DFT results

MnO4W (Cmmm); HSE06; conventional cell volume: 140.1 Å³; number of formula units Z: 2
Lu<sub>2</sub>InSi<sub>2</sub> (lutetium indium silicide) (Pbam, orthorhombic); r2SCAN; conventional cell volume (20 atoms): 409.6 Å³; volume per atom: 20.48 Å³
Sr3SnTe4 (Pmm2); HSE06; conventional cell volume (8 atoms): 293.0 Å³; volume per atom: 36.63 Å³
Y<sub>6</sub>Rh<sub>2</sub>Al<sub>5</sub>ZnGe<sub>4</sub> (Amm2, orthorhombic); HSE06; conventional cell volume: 705.5 Å³; number of atoms in the cell: 36
Ca<sub>2</sub>LaSiP (P4mm, tetragonal); r2SCAN; conventional cell volume (5 atoms): 165.4 Å³
Zr<sub>5</sub>NiGe<sub>3</sub> (zirconium nickel germanide) (P6<sub>3</sub>/mcm, hexagonal); r2SCAN; conventional cell volume: 334.3 Å³; number of atoms in the cell: 18
Mn3Cr3Te2O16 (P1); r2SCAN+U; conventional cell volume (24 atoms): 269.5 Å³; volume per atom: 11.23 Å³
TaSiAs (P4/nmm, tetragonal); PBE; conventional cell volume (Z = 2): 97.97 Å³
ordered Al<sub>0.125</sub>In<sub>0.125</sub>Ga<sub>0.75</sub>N (P1, triclinic); PBEsol (remark: doubtful: it relaxed to a cell whose proportions differ from the given one's by over 8%); conventional cell volume (16 atoms): 187.6 Å³
ordered Sr<sub>1.5</sub>Ca<sub>1.5</sub>Ga<sub>2</sub>As<sub>4</sub> (C2, monoclinic); vdW-DF3-opt2; conventional cell volume: 917.6 Å³; number of atoms in the cell: 36
Be2AlF7 (P63/m); r2SCAN+rVV10; conventional cell volume (20 atoms): 243.4 Å³
wurtzite cadmium telluride (P6<sub>3</sub>mc, hexagonal); revPBE; conventional cell volume: 150.6 Å³; number of formula units Z: 2; volume per atom: 37.65 Å³
intermetallic YPd<sub>5</sub>Sn (P4/mmm, tetragonal); r2SCAN; conventional cell volume: 125.9 Å³; number of atoms in the cell: 7
intermetallic TiNb<sub>9</sub> (P4/mmm, tetragonal); GFN1-xTB (tight binding); conventional cell volume (Z = 1): 185.7 Å³
Au<sub>2</sub>CrInO<sub>4</sub> (gold chromium indium oxide) (C2/m, monoclinic); PET-OMat-S (machine-learned potential) (remark: not the ground state); conventional cell volume: 223.2 Å³; number of formula units Z: 2; volume per atom: 13.95 Å³
ZrNHCl2 (Pnma); r2SCAN+rVV10; conventional cell volume (20 atoms): 376.4 Å³; volume per atom: 18.82 Å³
GdRu4Sn6 (I-42m); SevenNet-l3i5 (machine-learned potential); conventional cell volume (22 atoms): 475.8 Å³; volume per atom: 21.63 Å³
AgInAl4Te8 (C2); r2SCAN; conventional cell volume (28 atoms): 915.3 Å³
Sr4Cu2O7 (Cmmm); r2SCAN+rVV10; conventional cell volume: 421.7 Å³; number of formula units Z: 2; volume per atom: 16.22 Å³
Mg<sub>2</sub>Cd<sub>4</sub>SeTe<sub>5</sub> (P3m1, trigonal); LDA; conventional cell volume (Z = 1): 377.4 Å³
intermetallic LiMg<sub>2</sub>Tl<sub>5</sub> (R-3m, rhombohedral); r2SCAN; conventional cell volume (hexagonal axes, 24 atoms): 614.6 Å³; volume per atom: 25.61 Å³
intermetallic Ta<sub>2</sub>WRu<sub>4</sub>Co (C2/m, monoclinic); PET-OMat-S (machine-learned potential); conventional cell volume (Z = 2): 236.3 Å³
KU<sub>2</sub>Se<sub>6</sub> (potassium uranium selenide) (Immm, orthorhombic); r2SCAN+rVV10; conventional cell volume: 488.0 Å³; number of formula units Z: 2
Zr<sub>2</sub>W<sub>2</sub>C<sub>3</sub> (zirconium tungsten carbide) (R-3m, rhombohedral); r2SCAN; conventional cell volume (hexagonal axes, 21 atoms): 266.0 Å³; volume per atom: 12.67 Å³
CaSiAs<sub>2</sub> (I-42d, tetragonal); PET-OMAD-S (machine-learned potential); conventional cell volume (Z = 4): 377.0 Å³; volume per atom: 23.57 Å³
intermetallic Co<sub>4</sub>Pt<sub>3</sub>Ni (Immm, orthorhombic); SevenNet-l3i5 (machine-learned potential); conventional cell volume: 202.3 Å³; number of formula units Z: 2
Sr4Rh4PbSi3 (I4mm); r2SCAN; conventional cell volume: 615.0 Å³; number of formula units Z: 2
Mg<sub>2</sub>CdZn<sub>3</sub>Te<sub>6</sub> (magnesium cadmium zinc telluride) (P3m1, trigonal); PBEsol; conventional cell volume: 369.3 Å³; number of atoms in the cell: 12
intermetallic RuPt<sub>3</sub> (Cmmm, orthorhombic); vdW-DF2; conventional cell volume: 134.3 Å³; number of atoms in the cell: 8
CdPb<sub>2</sub>SeTe<sub>2</sub> (I-4m2, tetragonal); PBEsol; conventional cell volume: 476.8 Å³; number of atoms in the cell: 12
KTlO (potassium thallium oxide) (R-3m, rhombohedral); HSE06+D3; conventional cell volume (hexagonal axes): 416.4 Å³; number of formula units Z: 6; volume per atom: 23.13 Å³
YAlH<sub>6</sub> (yttrium aluminum hydride) (R-3m, rhombohedral); r2SCAN+rVV10; conventional cell volume (hexagonal axes, Z = 3): 200.6 Å³